crystal	symmetry	case	functional	remark	result
intermetallic Ca2Mg3Al	R-3m	-	DFT-r2SCAN	-	450 nm reflectance 57 %; 550 nm reflectance 72 %; 633 nm reflectance 78 %; 650 nm reflectance 77 %
amorphous Ni50W24Ta14B12	-	-	DFT-r2SCAN	a learned potential made the glass	specific heat capacity in the harmonic approximation at 100 K 0.139 kJ/(kg K); specific heat capacity in the harmonic approximation at 150 K 0.180 kJ/(kg K); specific heat capacity in the harmonic approximation at 200 K 0.202 kJ/(kg K); specific heat capacity in the harmonic approximation at 250 K 0.216 kJ/(kg K); specific heat capacity in the harmonic approximation at room temperature 0.224 kJ/(kg K); specific heat capacity in the harmonic approximation at 400 K 0.234 kJ/(kg K)
PrSO4Cl	P2_1/c	(100)-oriented surface, terminated by half a layer of O, with SO beneath, from the bulk band edges	DFT-HSE06	4f levels left out	surface IP 9.46 eV
Sr0.5Ca0.5WO4	I41/a	random alloy	DFT-r2SCAN	-	E_f -2.88 eV/atom
chalcopyrite BeSiN2	I-42d	-	DFT-r2SCAN	-	high-frequency dielectric constant 4.29; ionic contribution to the dielectric constant 3.98; index of refraction 2.07; Δn 0.009; reflectance R (hν < Eg) 0.122; high-frequency polarizability α∞ 4.15 Å³ per formula unit
NiIn2TiO6	R3	-	r²SCAN+U	-	average volume per atom 11.3 Å³/atom
RuRbH2Cl8	P-1	-	r²SCAN+rVV10	-	hole effective mass along a direction 18° from [1−10] 4.0 m_e; hole effective mass along a direction 19° from [110] 9.3 m_e; mh at 12° to the (001) plane normal 31 m_e
rock-salt InSe	Fm-3m	-	DFT-r2SCAN	-	In–Se nearest-neighbor distance 2.93 Å
SnTiSSe3	Pm	-	r²SCAN+D3(BJ)	-	average volume per atom 23.7 Å³/atom
C24H16Cd2N14O6	P-1	-	r²SCAN+rVV10	-	G 5.0 GPa; Young's modulus E 13.7 GPa; Poisson ratio 0.36; density 2.09 g/cm3; inverse volume compressibility 14.6 GPa; elastic anisotropy index Aᵁ 7.2
intermetallic LaMg8Ir4	I4/mmm	-	DFT-r2SCAN	-	free-carrier plasma frequency 3.93 eV; rms electron group velocity at EF 4.92 ×10⁵ m/s; product of electrical resistivity ρ and carrier mean free path λ 16.9 ×10⁻¹⁶ Ω m²; ωp,min 3.06 eV; Drude plasma energy (maximum over directions) 4.30 eV; ρ0λ along the best axis 14.7 ×10⁻¹⁶ Ω m²
Zr2AgC (zirconium silver carbide)	R-3m	-	DFT-r2SCAN	-	average QTAIM atomic volume of Zr 14.5 Å3; average QTAIM atomic volume of Ag 26.0 Å3; average QTAIM atomic volume of C 14.6 Å3
Zr5In2C3H2	P3m1	-	DFT-r2SCAN	-	average volume per atom 15.0 Å³/atom
CuSnIrS4 (copper tin iridium sulfide)	Imma	-	DFT-r2SCAN	-	occupied Ir 5d band centre relative to the VBM -2.89 eV; number of 3p electrons per sulfur atom in filled states 4.6; occupied S 3p band centre relative to the VBM -3.91 eV
AuCs4ICl2	I4/mmm	-	r²SCAN+rVV10	-	magnitude of the Cl quadrupole coupling constant 0.050 MHz; highest NQR transition frequency for Cl 0.025 MHz
intermetallic NbAg	Pm-3m	-	PET-OMAD-S (machine-learned potential)	-	ΔH_mix from the Im-3m end members Nb and Ag 509.9 meV per atom